Calculated properties

## tetragonal Ba2YCu3O6 (space group P4/mmm)
r2SCAN results
unit cell volume (12 atoms): 176.0 Å³
volume per atom: 14.67 Å³